Computed values

When a (1 1 0)-oriented surface of Zr$_{8}$C$_{3}$N$_{2}$ in No. 12 (slab thickness = 5.6 Å) is calculated with GGA-PBEsol, the surface formation energy is 2.26 J/m^2.
We ran r²SCAN on a (2 2 $\bar{1}$)-oriented surface of NaMoSi$_{2}$O$_{6}$ in No. 15 and found that its surface formation energy is 1.37 J/m^2.
We ran r2SCAN+rVV10 on a (01$\bar{1}$1)-oriented surface of La$_{2}$O$_{2}$Se in No. 164 and found that its surface formation energy is 0.72 J/m^2.
When a (0 1 $\bar{1}$)-oriented surface of Na$_{4}$SnO$_{4}$ (sodium tin oxide) in No. 2 is calculated with r²SCAN, the surface formation energy is 0.60 J/m^2.
We ran PET-MAD-S 1.6 (machine-learned potential) on the (010) surface of Na2AgCl3 in Immm (11.1 Å film) and found that its surface formation energy is 0.20 J/m^2.
When a (1 1 0)-oriented surface of Ba$_{8}$BiZn$_{4}$W$_{3}$O$_{24}$ in No. 221 is calculated with r²SCAN, the surface formation energy is 0.98 J/m^2.
When a (1 0 $\bar{1}$)-oriented surface of Cs$_{15}$NaPd$_{8}$I$_{16}$Cl$_{32}$ in No. 8 is calculated with r²SCAN, the surface formation energy is 0.11 J/m^2.
When the (110) surface of FeSe2 in Pa-3 (ending in half a plane of Se over FeSe and Se) is calculated with r²SCAN, the surface formation energy is 1.25 J/m^2.
When the (001) surface of CaGa4 in C2/m (ending in half a plane of Ca over Ga) is calculated with r²SCAN, the surface formation energy is 0.94 J/m^2.
We ran r²SCAN on a (0001)-oriented surface of ScFe$_{6}$Ge$_{4}$ (scandium iron germanide) in No. 166 (terminated by a half layer of ScGe$_{2}$ over 3 Fe) and found that its surface formation energy is 1.57 J/m^2.
We ran PET-MAD-S 1.6 (machine-learned potential) on a (1 0 0)-oriented surface of KAgF$_{3}$ (potassium silver fluoride) in No. 62 (slab thickness = 12.3 Å) and found that its surface formation energy is 0.32 J/m^2.
We ran r²SCAN on a (1 1 0)-oriented surface of C15 GdAl$_{2}$ (terminated by a half layer of Al over GdAl) and found that its surface formation energy is 1.39 J/m^2.
We ran r²SCAN on a (10$\bar{1}$1)-oriented surface of α-Tl (terminated by Tl over Tl) and found that its surface formation energy is 0.43 J/m^2. As measured, Tl (phase not stated) has a mean surface energy of 0.56 J/m² (553 K).
When a (0 0 1)-oriented surface of Hf$_{3}$ZnN (hafnium zinc nitride) in No. 63 is calculated with r2SCAN+rVV10, the surface formation energy is 2.41 J/m^2.
We ran r2SCAN+rVV10 on a (1 1 $\bar{1}$)-oriented surface of Cs$_{2}$Te$_{2}$S in No. 9 and found that its surface formation energy is 0.26 J/m^2.
We ran r²SCAN on a (0 0 1)-oriented surface of Pd$_{6}$Zn$_{5}$ intermetallic in No. 139 and found that its surface formation energy is 1.55 J/m^2.
When the (110) surface of Ta2Nb2Pd in I4/mmm is calculated with r²SCAN, the surface formation energy is 2.28 J/m^2.
When a (0 1 0)-oriented surface of LaPd$_{2}$Ge (lanthanum palladium germanide) in No. 62 (terminated by Pd over LaGe) is calculated with r²SCAN, the surface formation energy is 1.25 J/m^2.
We ran r2SCAN+rVV10 on the (100) surface of Sc2O3 in C2/m and found that its surface formation energy is 1.33 J/m^2.
When the (10-11) surface of YScNb18V18C38 in R-3 is calculated with r²SCAN, the surface formation energy is 2.09 J/m^2.
We ran r²SCAN on a (2 1 1)-oriented surface of ScFeB$_{4}$ (scandium iron boride) in No. 55 (spin-unpolarized) and found that its surface formation energy is 2.57 J/m^2.
When the (120) surface of ZnAlON in Pca21 (ending in ZnAlON over ZnAlON) is calculated with r²SCAN, the surface formation energy is 1.80 J/m^2.
When a (1 0 1)-oriented surface of NbRuB (niobium ruthenium boride) in No. 51 is calculated with r²SCAN, the surface formation energy is 3.19 J/m^2.
When a (20$\bar{2}$1)-oriented surface of Ti$_{6}$Ga$_{2}$N (titanium gallium nitride) in No. 164 is calculated with r²SCAN, the surface formation energy is 1.85 J/m^2.
When the (131) surface of MgAu2O4 in C2221 is calculated with r²SCAN (remark: may be polar), the surface formation energy is 1.42 J/m^2.
We ran r²SCAN on a (1 0 1)-oriented surface of Ti$_{2}$V$_{2}$Ir intermetallic in No. 139 (slab thickness = 11.9 Å) and found that its surface formation energy is 2.63 J/m^2.
We ran r²SCAN on a (0 0 1)-oriented surface of matlockite-type PbBrF and found that its surface formation energy is 0.09 J/m^2.
When a (10$\bar{1}$1)-oriented surface of PaOs$_{3}$B (protactinium osmium boride) in No. 187 is calculated with r2SCAN+rVV10, the surface formation energy is 2.26 J/m^2.
When a (1 0 0)-oriented surface of Mg$_{34}$SiTe$_{36}$ in No. 6 is calculated with r2SCAN+rVV10, the surface formation energy is 0.48 J/m^2.
We ran r²SCAN on a (0 2 1)-oriented surface of VSbO$_{5}$ in No. 19 and found that its surface formation energy is 0.87 J/m^2.
When the (110) surface of AgAlO2 in Pna21 is calculated with r²SCAN, the surface formation energy is 1.16 J/m^2.
When a (11$\bar{2}$0)-oriented surface of Li$_{2}$BaSrSb$_{2}$ (lithium barium strontium antimonide) in No. 164 (slab thickness = 12.1 Å) is calculated with r²SCAN, the surface formation energy is 0.64 J/m^2.